Calculated properties

When Y4Mg3Tl (R-3m, rhombohedral) is calculated with r2SCAN, the mass that the first step takes up as H2 is 0.32 %.